When Hf2CoNiIr2Al2 (P-4m2) is calculated with r2SCAN meta-GGA, the net magnetization is 0.00 μ_B/atom. We ran r2SCAN+D3(BJ)-ATM on BaSr2AlO4F (I4/mcm) ((110) biaxial strain, ε∥ = -2.4%, ε⊥ = 0) and found that its calculated minimum direct band gap is 5.284 eV. We ran r2SCAN meta-GGA on RhPt6Ag (P4/mmm) and found that its Rh 4d projected DOS at the Fermi level (states/eV per Rh atom) is 1.19, its Pt 5d projected DOS at the Fermi level (states/eV per Pt atom) is 0.98 and its Ag 4d projected DOS at the Fermi level (states/eV per Ag atom) is 0.10. When AgIn3As2S2 (P-4m2) (at 300 K) is calculated with r2SCAN+rVV10, the median speed of the phonons responsible for heat conduction along the hardest heat-flow direction is 1.5 km/s and the median τ of heat-carrying phonons along the direction of lowest κ is 48 ps. When HgZnSe2 (Pna21) is calculated with r2SCAN+rVV10, the DOS effective mass md* of the conduction band is 0.057 m₀, the Nc at room temperature is 3.4e+17 cm⁻³, the spacing of the two lowest CBs is 1.19 eV, the hole eff. mass is 0.89 m₀, the hole DOS effective mass is 1.3 m₀ and the effective DOS Nv (T = 300 K) is 3.6e+19 cm⁻³. When Ba6In4NOClF24 (Pm) is calculated with HSE06 hybrid DFT, the calculated Eg^dir is 2.17 eV. When a neutral Sn-on-Ge antisite (Sn_Ge) (site 6 of 6) in SnGe3 (R3m) (simulation box of 32 atoms) is calculated with r2SCAN meta-GGA, the mean radial displacement of the defect's first coordination shell (positive outward) is 0.111 angstrom and the largest displacement of a host atom is 0.167 angstrom. We ran r2SCAN+rVV10 on PrSmCl3 (C2/m) and found that its electron effective mass along the b axis is 1.1 m₀, its electron effective mass me* at 11° from c is 1.8 m₀ and its effective mass of conduction electrons along a direction inclined 11° to the reciprocal lattice vector a* is 7.3 m₀. We ran r2SCAN+rVV10 on Au2SeS (Cm) (T = 300 K) and found that its κph is 9.1 W m⁻¹ K⁻¹, its κL (isotopically pure) is 9.2 W m⁻¹ K⁻¹, its κL at 100 nm grain size is 6.0 W m⁻¹ K⁻¹, its phononic thermal diffusivity is 5.3 mm²/s, its CV/V is 1.72 MJ/(m³ K) and its mode-heat-capacity-weighted average anharmonic linewidth as a percentage of frequency is 0.62. We ran r2SCAN meta-GGA on Ti2PtSi2 (C2/m) and found that its bare conduction-electron plasma energy Ep is 2.50 eV, its unscreened plasma energy (minimum over polarisation directions) is 2.31 eV, its lowest bulk plasmon energy is 19.12 eV, its absorptance averaged over the solar spectrum in the opaque limit is 45 %, its visible light transmittance of a 10 nm film is 24 % and its width of the energy range where the principal components of Re ε differ in sign is 0.00 eV. When CB electrons in CuGeIrS4 (Imma) is calculated with HSE06 with spin–orbit coupling, the (PF/τ)_max (300 K) is 3.2 ×10¹⁰ W/(m K² s), the (PF/τ)_max (600 K) is 11 ×10¹⁰ W/(m K² s) and the (PF/τ)_max (900 K) is 22 ×10¹⁰ W/(m K² s). When Na3PdRh3S8 (R-3m) is calculated with r2SCAN meta-GGA, the number of electrons in occupied 4d states per Pd atom is 8.5, the DOS-weighted average of E − E_VBM over occupied Pd 4d states is -3.90 eV, the number of electrons in occupied 4d states per Rh atom is 7.8, the DOS-weighted average of E − E_VBM over occupied Rh 4d states is -2.41 eV, the number of electrons in occupied 3p states per S atom is 4.6 and the DOS-weighted average of E − E_VBM over occupied S 3p states is -3.19 eV. When CrMnB4 (Immm) is calculated with r2SCAN meta-GGA, the imaginary part of the interband dielectric function at 3 eV is 16 and the imaginary part of the interband dielectric function at 5 eV is 7.3. When Zr2PdPt (Amm2) is calculated with r2SCAN meta-GGA, the bare conduction-electron plasma energy Ep is 3.64 eV, the unscreened plasma energy (minimum over polarisation directions) is 3.30 eV, the lowest bulk plasmon energy is 13.53 eV, the −ε1/ε2 at 633 nm is 0.08, the absorptance averaged over the solar spectrum in the opaque limit is 43 % and the visible light transmittance of a 10 nm film is 27 %. We ran HSE06 hybrid DFT on AgGa(IO3)4 (P-1) and found that its calculated electronic band gap is 4.27 eV. We ran r2SCAN meta-GGA on Ag2HfIn (Fm-3m) (remark: metallic, and in good metals electrons carry most of the heat) and found that its B/G is 4.45, its longitudinal elastic wave velocity (vl) is 3.74 km/s, its transverse acoustic velocity is 1.56 km/s, its average sound speed v_avg is 1.76 km/s, its ΘD is 197 K and its minimum lattice contribution to the thermal conductivity is 0.54 W m⁻¹ K⁻¹.